Ga2CO (Cm) by PBE+D3(BJ) → volume of the conventional unit cell (Z = 2) 100.5 Å³, volume per atom 12.56 Å³
Mg2SeTe (P3m1) by DFT (r2SCAN) → cell volume V 119.2 Å³, number of formula units Z 1, volume per atom 29.79 Å³